Crystal, Symmetry, Functional, Result
BaBi2HfO6, R3, AM05, cell volume (hexagonal axes) 492.8 Å³; number of formula units Z 3
CdPt3, Pm-3m, PET-OMat-S (machine-learned potential), cell volume (4 atoms) 65.91 Å³
monoclinic Cu2CdSnSSe3, "Cm, No. 8", HSE06 hybrid DFT, cell volume (16 atoms) 383.5 Å³
trigonal Sn2Pt3Se10, "P-3m1, No. 164", PBE+D3(BJ), cell volume 329.7 Å³; number of formula units Z 1; volume per atom 21.98 Å³
trigonal SnGeSi4, "P3m1, No. 156", DFT-LDA, cell volume 133.3 Å³; number of formula units Z 1
rhombohedral ZnGeS2, "R-3m, No. 166", PET-OMat-S (machine-learned potential), "cell volume (hexagonal axes, 12 atoms) 220.4 Å³; volume per atom 18.37 Å³"
monoclinic CaSiO2, "P21, No. 4", r2SCAN meta-GGA, cell volume 1179 Å³; number of atoms in the cell 80
tetragonal BeSO4, "I-4, No. 82", DFT (PBEsol), cell volume (Z = 2) 142.1 Å³; volume per atom 11.84 Å³
Pb2SnTiO6, P4mm, DFT (PBEsol), cell volume 131.6 Å³; number of atoms in the cell 10
monoclinic Pt3CTe, "Pc, No. 7", r2SCAN+rVV10, cell volume 1052 Å³; number of atoms in the cell 60; volume per atom 17.53 Å³
tetragonal PbSn4Se5, "I4/m, No. 87", PET-OMat-S (machine-learned potential), cell volume 565.2 Å³; number of formula units Z 2; volume per atom 28.26 Å³
cubic CaTiF6, "Fm-3m, No. 225", DFT-LDA, cell volume (Z = 4) 533.1 Å³